Computed values

Crystal	Symmetry	Case	Theory	Remark	S (300 K, doping 1e+18 cm⁻³) [μV K⁻¹]	S (300 K, doping 1e+19 cm⁻³) [μV K⁻¹]	S (300 K, doping 1e+20 cm⁻³) [μV K⁻¹]	S (300 K, doping 1e+21 cm⁻³) [μV K⁻¹]
tetragonal tungsten trioxide	P4/ncc, #130	p-type carriers	r²SCAN + spin-orbit coupling	The undoped crystal's own electrons and holes change the coefficient by 10 μV/K or more up to 10¹⁸ per cm³ at 900 K, and the second set's often at heavier doping and lower temperature too. Those values hang on the gap, and on giving electrons and holes the same relaxation time. r2SCAN usually makes a gap too narrow. HSE06 gives these bands a gap of 2.33 eV	795	596	399	207
Sn2GeF6	P-1	holes	r²SCAN + spin-orbit coupling	-	644	446	251	77